MnPdS4 (Imma) by r²SCAN -> volume per atom 19.4 Å3/atom
VPt7 (Fm-3m) by PBEsol -> volume per atom 14.8 Å3/atom
KLiPu2Cl8 (P2/m) by r2SCAN+rVV10 -> volume per atom 28.6 Å3/atom
PtCuAl2 (Fm-3m) by r2SCAN+rVV10 -> volume per atom 13.6 Å3/atom
BaMgAl (I4/mmm), +2% uniaxial strain along [110] by AM05 -> volume per atom 31.4 Å3/atom
Ru4Al3Si (R-3m) by r²SCAN -> volume per atom 13.0 Å3/atom
KGeVCl6 (P312) by r²SCAN -> volume per atom 27.9 Å3/atom
TlAc2PaS6 (R3) by r2SCAN+rVV10 -> volume per atom 30.5 Å3/atom
AuInTe2 (P-4m2) by r2SCAN+rVV10 -> volume per atom 32.8 Å3/atom
Sc2MgPd (P4/mmm) by r²SCAN -> volume per atom 20.5 Å3/atom
Ba3SrSn2S8 (C2) by MACE-MPA-0 (machine-learned potential) -> volume per atom 30.5 Å3/atom
NaNCO (Cmcm) by LDA -> volume per atom 13.1 Å3/atom